Task: estimate the r2SCAN+rVV10 result for C10H10N12O2Zn (P21/c).
Answer: mean Bader basin volume V_Bader of Zn 9.2 Å³, mean Bader basin volume V_Bader of C 8.8 Å³, mean Bader basin volume V_Bader of O 17.8 Å³, mean Bader basin volume V_Bader of N 13.6 Å³ and mean Bader basin volume V_Bader of H 4.3 Å³

Q: What does DFT-r2SCAN give for dilute O_{C} in CNb2S MAX phase (remark: with a chemical potential of -1.2 eV for the replaced atom)?
A: The solution energy relative to the elemental solute is -2.46 eV.

Task: estimate the DFT-PBEsol result for Pb2ZrTiO6 (Cm) (-4.5% biaxial strain in the (010) plane).
Answer: minimum optical phonon frequency ω_min at the Γ point (imaginary modes negative) 22.01 cm-1

Q: What does GW (G₀W₀@r2SCAN) give for V_{Mn}⁰ (site 1 of 3) in rhombohedral Mn3O6W (R3, no. 146) (40-atom cell)?
A: The computed largest energy gap near the Fermi level is 2.514 eV and the computed gap between the highest occupied and lowest unoccupied levels is 2.514 eV.

Task: estimate the DFT-r2SCAN result for monoclinic GePtS3Se (C2/m, no. 12).
Answer: V/N 20.8 A^3/atom

Task: estimate the r2SCAN+rVV10 result for BaHgGeSe4 (Ama2).
Answer: incompressibility 33 GPa

Task: estimate the HSEsol result for Te_{Se}⁰ (site 2 of 2) in triclinic Cd5S2Se2Te (P1, no. 1) (30-atom cell).
Answer: computed largest energy gap near the Fermi level 1.192 eV and computed gap between the highest occupied and lowest unoccupied levels 1.192 eV

Task: estimate the DFT-HSE06 result for C on O's site next to interstitial Cu in alpha-Al2O3 (R-3c) (remark: the host may rearrange around C_O–Cu_i(+3); a level of C_O–Cu_i may be missing).
Answer: metastable (+2/+3) defect level above the top of the valence band 2.42 eV and metastable (+2/+3) defect level below the bottom of the conduction band 5.69 eV

Q: What does r2SCAN+rVV10 give for triclinic C13H20BrNO2 (P-1, no. 2)?
A: The V/N is 9.0 A^3/atom.

Q: What does DFT-r2SCAN give for tetragonal Ga4Rh3Y2Zn (P-4m2, no. 115)?
A: The 400–700 nm absorption cross section per volume of a sphere in water in the small-particle limit is 23 μm²/μm³ and the 700–1350 nm absorption cross section per volume of a sphere in water in the small-particle limit is 4.6 μm²/μm³.

Q: What does Tersoff (force field) give for trigonal ordered Si0.4375Ge0.5625 (P3m1, no. 156)?
A: The minimum optical phonon frequency ω_min at the Γ point (imaginary modes negative) is 43.81 cm-1.

Q: What does DFT-r2SCAN give for orthorhombic CoFe4Mn2Ni5 (Pmm2, no. 25) (+1% uniaxial strain along [010])?
A: The total magnetic moment per atom is 1.89 μB per atom.

Task: estimate the r2SCAN+D3(BJ) result for C12H6N2O2S2 (P21/c) (at 2 GPa) (remark: doubtful).
Answer: reciprocal of the direction-averaged inverse hole effective mass 5.512 m₀

Task: estimate the DFT-r2SCAN result for monoclinic Ca3In2Zn4 (C2/m, no. 12).
Answer: incompressibility 46 GPa

Q: What does DFT-PBEsol give for cubic Br6Cs2Th (Fm-3m, no. 225) (remark: doubtful)?
A: The reciprocal of the direction-averaged inverse hole effective mass is 1.484 m₀.

Task: estimate the r2SCAN+U result for orthorhombic CdCuO4Pd (Imma, no. 74).
Answer: formation energy -0.89 eV atom⁻¹

Task: estimate the DFT-PBEsol result for tetragonal C3VZr2 (P4/mmm, no. 123) (on the lattice of Ta2VC3).
Answer: density of states within about 0.4 eV of the Fermi energy 0.338 states/eV per atom

Q: What does DFT-HSE06 give for In on Ti's site in amorphous TiO2 (remark: this method failed its lab check; a learned potential made the glass; the carrier often lies away from the defect)?
A: The σ of ε(-1/-2) − E_VBM over sites is 0.10 eV, the σ of ε(-2/-3) − E_VBM over sites is 0.09 eV and the σ of ε(-1/-3) − E_VBM over sites is 0.04 eV.

Q: What does PET-OMAD-S (machine-learned potential) give for orthorhombic BeCl3Rb (Cmc21, no. 36)?
A: The minimum optical phonon frequency ω_min at the Γ point (imaginary modes negative) is 31.24 cm-1.

Q: What does DFT-r2SCAN give for cubic Al3CTa3 (Fd-3m, no. 227)?
A: The V/N is 14.4 A^3/atom.

Task: estimate the DFT-HSE06 result for C4H8O2S2 (P21/c).
Answer: computed VBM–CBM gap 5.70 eV

Task: estimate the DFT-r2SCAN result for trigonal AcCaO6Os (P312, no. 149).
Answer: formation energy -2.32 eV atom⁻¹

Q: What does r2SCAN + SOC give for tetragonal FeLa4Mg3 (P4/mmm, no. 123)?
A: The Fe orbital magnetic moment (spin quantization axis along c) is 0.051 μB and the orbital moment μL of Fe for spins parallel to the a axis is 0.040 μB.

Q: What does DFT-r2SCAN give for tetragonal CaMg2Pd9 (P4/mmm, no. 123)?
A: The interband part of Im ε(ω) at a photon energy of 3 eV is 11 and the interband part of Im ε(ω) at a photon energy of 5 eV is 5.3.

Task: estimate the DFT-HSE06 result for tetragonal SnTe4Zn2 (I-4, no. 82).
Answer: minimum optical phonon frequency ω_min at the Γ point (imaginary modes negative) 54.12 cm-1

Q: What does DFT-PBEsol give for tetragonal Ag4Sr (I4/mmm, no. 139)?
A: The minimum optical phonon frequency ω_min at the Γ point (imaginary modes negative) is 61.71 cm-1.

Task: estimate the DFT-r2SCAN result for tetragonal GeHfSe (P4/nmm, no. 129).
Answer: bare conduction-electron plasma energy Ep 2.74 eV, unscreened plasma energy (minimum over polarisation directions) 1.10 eV, energy of the lowest plasmon mode 20.33 eV, solar-weighted absorptance of an optically thick sample 53 %, luminous transmittance T_lum for a 10 nm thin film 33 % and hyperbolic bandwidth 0.43 eV

Q: What does PET-OMAD-S (machine-learned potential) give for InAl3P2As2 (Cm)?
A: The V/N is 22.8 A^3/atom.

Q: What does DFT-r2SCAN give for monoclinic Ga3Mg4Pt2 (C2/m, no. 12)?
A: The bare conduction-electron plasma energy Ep is 4.77 eV, the unscreened plasma energy (minimum over polarisation directions) is 3.91 eV, the energy of the lowest plasmon mode is 14.74 eV, the localised surface plasmon Q factor (−ε1/ε2) for 633 nm light is 0.40, the solar-weighted absorptance of an optically thick sample is 35 % and the luminous transmittance T_lum for a 10 nm thin film is 24 %.

Task: estimate the DFT-r2SCAN result for the (11-21) surface plane of hexagonal Ni2Sc3Zn3 (P-62m, no. 189) (outermost layer 2 Ni, subsurface 2 Sc).
Answer: E_vac − EF 3.71 eV

Q: What does DFT-HSE06 give for tetragonal Cd2S4Sn (I-4, no. 82)?
A: The effective mass of electrons is 0.23 m₀.

Task: estimate the DFT-r2SCAN result for tetragonal GeLa2MoO8 (I-4, no. 82).
Answer: energy above the ground-state hull 0.0 meV atom⁻¹, cohesive energy 6.21 eV atom⁻¹ and density 5.82 g/cm³